{"formula": "PtTeSe", "sg": "P21/m", "xc": "HSE", "theoretical energy gap including spin-orbit interaction [eV]": 0.00}